Simulation summary

According to r2SCANh, Al6Si5 (R-3c) has a calculated band gap of 1.16 eV.
At the DFT (r2SCAN) level, Mg2CuIn (Amm2) shows a unscreened plasma energy of free electrons of 6.89 eV, a least unscreened plasma energy over polarisations of 5.76 eV, a lowest plasmon of 11.58 eV, a plasmonic quality −ε1/ε2 at 633 nm of 0.88, a sunlight absorbed by an opaque piece of 24 % and a daylight through a 10 nm film of 17 %.
According to DFT (r2SCAN), Ti8CoGa2 (Immm) has a mean Bader basin volume (Ti) of 13.5 Å³, a mean Bader basin volume (Co) of 22.1 Å³ and a mean Bader basin volume (Ga) of 23.7 Å³.
According to r2SCAN+rVV10, AgCuZrTe3 (C2/m) has a mean electron mass of 0.84 m_e.
According to r2SCAN+U+rVV10, V3(O2)F13 (P2_1/m) has a shear modulus of 8.7 GPa and a Young's modulus of 22.1 GPa.
At the DFT (r2SCAN) level, FrCuInF6 (Imma) shows an energy above hull of 0.0 meV/atom, a density of 5.51 g/cm³ and a formation energy with spin-orbit coupling of -2.560 eV/atom.
According to WC, Bi_{Pb} (site 7 of 9) in Pb5Ge3O11 (P3) (substituted fraction x = 1/15) (remark: doubtful: it includes the strain energy of another functional's geometry) has a substitution energy of 1.55 eV.
At the hybrid DFT (HSE06) level, RbBaF3 (R3c) shows a calculated smallest direct gap of 7.573 eV.